First-principles data

Formula	Space group	Case	Theory	Remark	Result
RuGa deposited on ZnTe(110)	-	-	r2SCAN with HSE06 band edges	this method failed its lab check	electron barrier 1.14 eV; hole barrier 0.82 eV
Ba2(BO3)Br	P-3m1, trigonal	O_Br defect	r2SCAN with HSE06 band edges	-	transition level above valence band (0/-1) 1.38 eV; transition level below conduction band (0/-1) 3.50 eV
LaAuSi	P63/mmc, hexagonal	-	HSE06	doubtful: it includes the strain energy of another functional's geometry	formation energy -0.92 eV/atom
Zr2Cu2P3	C2/m	-	r2SCAN	-	states at the Fermi level 0.34 per eV per atom